Simulation summary

rhombohedral SnInCu (space group R-3m, rhombohedral)
functional: PBEsol
lowest Γ-point phonon frequency excluding acoustic modes (imaginary reported as negative): 57.12 cm-1
phonon-limited in-plane resistivity ρab at 300 K: 8.288 μΩ·cm
phonon-limited electrical resistivity ρc at 300 K: 7.772 μΩ·cm
electron-phonon interaction constant lambda: 0.396
300 K electron mean free path: 13.52 nm